1. Pd2In3 (P-3m1): MACE-MPA-0 (a learned potential that was trained on PBE), at its own relaxed structure and not DFT's unit cell volume (5 atoms) 103.2 Å³, volume per atom 20.64 Å³
2. RbLiFe2O4 (P2_1): r2SCAN+U volume of the conventional unit cell 1146 Å³, number of formula units Z 10
3. Pb4HgS5 (C2/m): r2SCAN+rVV10 unit cell volume (Z = 2) 519.4 Å³
4. KAgBr2 (R-3m): optB86b-vdW conventional cell volume (hexagonal axes, 12 atoms) 343.3 Å³, volume per atom 28.61 Å³
5. KSn(SO4)F (P-1): r2SCAN+rVV10 unit cell volume 253.3 Å³, number of atoms in the cell 16
6. AgAuCd2 (Fm-3m): PBE volume of the conventional unit cell 309.9 Å³, number of formula units Z 4
7. ZrGe2SiO8 (Cmmm): rigid-ion Morse (force field) unit cell volume (Z = 2) 239.3 Å³
8. Y4Cu3O4Se4 (P-42m): PBE cell volume V (15 atoms) 262.7 Å³, volume per atom 17.51 Å³